Calculated properties

DFT (r2SCAN) run on BaSr2PbF8 (I4/mmm, #139) finished: Fröhlich α for holes = 13, Fröhlich coupling constant αe = 7.9
r2SCAN+rVV10 run on Na3NdBr6 (R-3, #148) finished: shear modulus G = 9 GPa, Young's modulus (Y) = 22 GPa
r2SCAN with HSE06 band edges run on ZrSi2O6 (C2/c, #15), Zr-site vacancy (V_Zr) (remark: further charges may be stable) finished: (+2/+1) defect level below the bottom of the conduction band = 6.08 eV, (+1/0) defect level below the bottom of the conduction band = 5.29 eV, (0/−1) defect level above the top of the valence band = 2.34 eV, (0/−1) defect level below the bottom of the conduction band = 4.45 eV
DFT (r2SCAN) run on AgSeF5 (Cc, #9) (remark: signs depend on the cell's orientation) finished: SHG tensor component d33 = 0.95 pm/V, SHG tensor component d11 = -0.39 pm/V, SHG tensor component d13 = 0.32 pm/V, SHG tensor component d31 = -0.27 pm/V, SHG tensor component d12 = -0.26 pm/V, SHG tensor component d32 = 0.15 pm/V